Simulation summary

tetragonal FeIn3Rh2 (P4/mmm, tetragonal); SCAN (remark: not the ground state); net moment: 2.24 μB per formula unit
half-Heusler CoSnTa (F-43m, cubic); r2SCAN; net moment: 0.00 μB per formula unit
cubic LCO (Fd-3m, cubic); r²SCAN+U; net moment: 0.00 μB per formula unit
monoclinic K4Mn2Na2O7 (P2_1/c, monoclinic); PBE+U; net moment: 0.00 μB per formula unit
orthorhombic Ga2H3P3SeZn (Cmc2_1, orthorhombic); r2SCAN; net moment: 0.00 μB per formula unit
tetragonal OSn2Ti6 (I4/mmm, tetragonal); r2SCAN; net moment: 0.00 μB per formula unit
trigonal CsCu3O2 (P-3m1, trigonal); r²SCAN+rVV10; net moment: 0.00 μB per formula unit
cubic silver(I) bromide (F-43m, cubic); HSEsol; net moment: 0.00 μB per formula unit
tetragonal LaMnSi (P4/nmm, tetragonal); r2SCAN; net moment: 1.86 μB per formula unit
monoclinic Ba2InPt2 (C2/c, monoclinic); r2SCAN; net moment: 0.00 μB per formula unit
orthorhombic Bi2RhSr (Cmcm, orthorhombic); r²SCAN+rVV10; net moment: 0.00 μB per formula unit
tetragonal GeMn3N (I4/mcm, tetragonal); r2SCAN; net moment: 3.2 μB per formula unit
monoclinic As7S48Sb24Sc (Cm, monoclinic); r²SCAN+D4; net moment: 0.00 μB per formula unit
cubic BaZn (Pm-3m, cubic); PBE; net moment: 0.00 μB per formula unit
hexagonal AlFe6GaSi4 (P6/mmm, hexagonal); r²SCAN+rVV10 (remark: another spin order may be lower); net moment: 9.57 μB per formula unit
monoclinic CuFe3Ni2 (C2, monoclinic); rVV10 (remark: another spin order may be lower); net moment: 8.63 μB per formula unit
Cr2BiTe6 (P-31m); PBEsol (remark: another spin order may be lower); net moment: 4.54 μB per formula unit
monoclinic GeRuSc2Si (C2/m, monoclinic); r²SCAN+rVV10; net moment: 0.00 μB per formula unit
triclinic BaMo4O8 (P-1, triclinic); r2SCAN; net moment: 0.00 μB per formula unit
orthorhombic AgAl2CoCu (Cmcm, orthorhombic); PBEsol (remark: another spin order may be lower); net moment: 1.61 μB per formula unit
monoclinic IrO4Tl4 (C2/m, monoclinic); optB86b-vdW (remark: another spin order may be lower); net moment: 2.62 μB per formula unit
sulvanite copper niobium selenide (P-43m, cubic); r2SCAN; net moment: 0.00 μB per formula unit
monoclinic Hf2NiO6 (P2/c, monoclinic); r²SCAN+U; net moment: 0.00 μB per formula unit
monoclinic C5Ca3Li4O15 (C2, monoclinic); r2SCAN; net moment: 0.00 μB per formula unit